Computed values

Br5CsU (C2/c, No. 15) / r2SCAN+U / E(VB) − E(VB−1) in the spin channel of the valence-band maximum: 0.01 eV
YPd2Au3 (Imm2) / r2SCAN / Y 4d projected DOS at the Fermi level (states/eV per Y atom): 0.22 / Pd 4d projected DOS at the Fermi level (states/eV per Pd atom): 0.13 / Au 5d projected DOS at the Fermi level (states/eV per Au atom): 0.048
Fr2H4Pd (P4_2/mnm, No. 136) / HSE06 / calculated min. direct gap: 4.25 eV / calculated band-gap energy (incl. SOC): 4.22 eV / calculated minimum direct band gap with spin-orbit coupling: 4.22 eV
Y2NiZn (Fm-3m) / r2SCAN / density of electronic states g(E) within roughly 0.2 eV on either side of the Fermi level: 0.585 states/eV per atom / mean magnitude of the group velocity on the Fermi surface: 4.540 10⁵ m/s / directionally averaged bare plasma frequency: 4.168 eV / mean ρ0 × λ over crystal directions: 14.64 10⁻¹⁶ Ω m²
FeMgRh2 (P4/mmm, No. 123) / r2SCAN / real permittivity ε′ at 633 nm: 1.1 / imaginary part of the relative permittivity at 633 nm: 33
Sr0.5Pb0.5HfO3/SrHf0.25Ti0.75O3 on LaAl0.25Sc0.75O3(001) / a dielectric-dependent hybrid with spin–orbit coupling / VBO (first layer − the second layer): 0.691 eV / calculated energy gap of the first layer: 3.873 eV / calculated energy gap of the second layer: 3.687 eV
MnFe8Co3Pt4 (P4mm) / PBEsol / volume per atom: 12.1 A^3/atom
AgFe2Ga3 (P4/mmm, No. 123), FM / PBEsol / total magnetic moment per atom: 0.13 Bohr magnetons per atom